DFT results

[r2SCAN+rVV10] tantalum ruthenium telluride Ta₂RuTe₄ [P1̄]: B0 = 46 GPa